DFT-r2SCAN predicts that CuZn2F8 (#12) has a mean force-constant self-term for Cu of 423 N/m, a mean force-constant self-term for Zn of 202 N/m and a mean force-constant self-term for F of 112 N/m. DFT (LDA) predicts that NiFe (P42/mmc) (started as Pmmm) (remark: doubtful: it includes the strain energy of another functional's geometry) has a total energy with respect to the P42/mmc structure of 1.44 meV/atom. r2SCAN+rVV10 with HSE06 band edges gives a SrS (100) [Fm-3m]/Ba3MgNb2O9 (01-11) [P-3m1] junction a VBM of SrS relative to Ba3MgNb2O9 of 2.39 eV and a CBM of SrS relative to Ba3MgNb2O9 of 1.55 eV. r2SCAN with HSE06 band edges gives substitutional Cl on the O site (ClO) in La2O2(O2) (#12) (lattice site 4i, frac. coords [0.43, 0, 0.57]) a (+/0) CTL above the VBM of 1.73 eV, a donor ionization energy (+/0) of 3.55 eV, an acceptor ionization energy (0/−) of 1.75 eV and a (0/−) CTL below the CBM of 3.52 eV. DFT-r2SCAN predicts that Rh12GaB6 (Im-3) has a net magnetization of 0.12 Bohr magnetons per atom. r2SCAN+rVV10 gives Sr2SiSe4 (#62) an E(VB) − E(VB−1) of 0.00 eV. r2SCAN shifted to the HSE06 gap predicts that Li6SeO6 (#148) has a long-wavelength index of refraction of 1.73, a high-frequency relative permittivity of 3.01, a refractive index at 589 nm of 1.76, a double refraction at long wavelengths of 0.030, a refractive-index anisotropy at 589 nm of 0.034 and an Abbe number V_d of 42. DFT-r2SCAN gives ZrTiNbN3 (#149) a density ρ of 6.854 g/cc, an average nearest-neighbor distance of 2.197 Å, a length of lattice vector a of 5.239 Å, a c-axis lattice parameter of 5.585 Å and a mean bond length between the Nb site and its 6 nearest neighbours of 2.237 Å. DFT-r2SCAN predicts that Ag13Al3 (Amm2) has a Fermi-level DOS projected onto Ag 4d orbitals (per eV per Ag atom) of 0.050 and a Fermi-level DOS projected onto Al 3p orbitals (per eV per Al atom) of 0.51. DFT-r2SCAN gives NbPt3 (#139) (+2.4% biaxial strain parallel to (001)) a length of lattice vector a of 4.035 Å, a c-axis lattice parameter of 7.853 Å, a density ρ of 17.61 g/cc, an average nearest-neighbor distance of 2.815 Å, a smallest first-neighbour distance of platinum of 2.815 Å and a longest Pt–X distance (X = first-shell neighbor) of 2.853 Å. r2SCAN+rVV10+SOC gives a neutral Te-on-Pb antisite in Pb2CdSeTe2 (P-3m1) (24-atom cell, from the pure elements) (remark: doubtful: it includes the strain energy of another functional's geometry) an E_form of 1.39 eV. r2SCAN+rVV10 predicts that CeScI4 (#10) has a ΔH_f of -1.38 eV atom⁻¹. DFT-r2SCAN gives SrCuMnS3 (#11) a DOS at the Fermi level of 0.33 per eV per atom. r2SCAN+SOC predicts that electrons as charge carriers in CsSb2S4 (#2) has a Seebeck coefficient at 300 K and a carrier concentration of 1e+18 cm⁻³ of -486 μV/K, a Seebeck coefficient at 300 K and a carrier concentration of 1e+19 cm⁻³ of -290 μV/K and a Seebeck coefficient at 300 K and a carrier concentration of 1e+20 cm⁻³ of -115 μV/K. r2SCAN+SOC gives electrons as charge carriers in Ba3SrGe2O8 (#164) a peak relaxation-time-normalized power factor at 300 K of 2.6 ×10¹⁰ W/(m K² s), a peak relaxation-time-normalized power factor at 600 K of 7.2 ×10¹⁰ W/(m K² s) and a peak relaxation-time-normalized power factor at 900 K of 13 ×10¹⁰ W/(m K² s). DFT-HSE06 gives KNa2Tl3Cl6 (#12) a calculated energy band gap of 4.14 eV. DFT-r2SCAN predicts that the MgAg/GaN (000-1) contact has a specific interface energy γ_i of 1.01 J/m^2. DFT-r2SCAN gives SrCa2LaIn4 (#166) a V_zz at the Sr nucleus of 1.00 ×10²¹ V/m², a Sr-site field-gradient asymmetry parameter of 0.00, an unsigned quadrupole coupling constant (QCC) of Sr of 7.35 MHz, a highest-frequency Sr NQR line of 1.22 MHz, a V_zz at the Ca nucleus of 0.23 ×10²¹ V/m² and a Ca-site field-gradient asymmetry parameter of 0.00. DFT-HSE06 predicts that Cs2Hg3I8 (#8) (remark: it relaxed far from the starting structure) has a calculated minimum direct band gap of 2.82 eV. DFT-r2SCAN gives TiW2Ir9 (#123) a L* value of 84, an a* value of -1, a CIE 1976 b* coordinate of 0.00 and a C* value in CIELAB color space of 1. DFT-PBEsol gives Ru5Al (P-6m2) a ρ_0λ along c of 22.73 10⁻¹⁶ Ω m². r2SCAN+rVV10 shifted to the HSE06 gap predicts that FrAuPo2 (#127) has a calculated blueshift of the absorption onset from the bandgap of 0.44 eV and a photon energy at which the direct absorption coefficient reaches 10 μm⁻¹ of 1.51 eV. DFT-r2SCAN predicts that BaAl2Ti2O8 (#147) has a 11 component of the elastic stiffness tensor in Voigt notation of 133 GPa, a 12 component of the elastic stiffness tensor in Voigt notation of 64.4 GPa, a 13 component of the elastic stiffness tensor in Voigt notation of 52.1 GPa, a 33 component of the elastic stiffness tensor in Voigt notation of 102 GPa, a 44 component of the elastic stiffness tensor in Voigt notation of 24.1 GPa and a 14 component of the elastic stiffness tensor in Voigt notation of 3.1 GPa. DFT-HSE06 predicts that substitutional Fe on the S site (FeS) in SO3 (#14) (1 in every 8 substituted) has a calculated electronic gap between occupied and empty levels of 2.961 eV, a net spin magnetic moment per cell of 2 Bohr magnetons and a maximum spin magnetic moment on a single atom of 1.127 Bohr magnetons.